Formula & Space group & Case & Theory & Remark & Mean distance from the doped site to its 4 nearest neighbours [Å] & Change in volume per atom [%] \\
\hline
Rb$_2$PtTe$_2$ (rubidium platinum telluride) & C2/m & point defect $\mathrm{Fe_{Pt}}$, on 1 of 7 sublattice sites & DFT-r2SCAN & doubtful: the run may have ended in a false, metastable or unconverged electronic or spin state & 2.619 & -0.012 \\